compound, space group, functional, gap slope with pressure [meV/GPa], theoretical gap slope with log volume [eV], theoretical least direct gap slope with log volume [eV], hydrostatic bulk modulus [GPa]
VAg5S4F2, "Amm2, no. 38", r2SCAN, -22.6, 1.30, -0.40, 57.7
TaSnScO6, "P42nm, no. 102", r2SCAN, 13.9, -2.91, -2.91, 209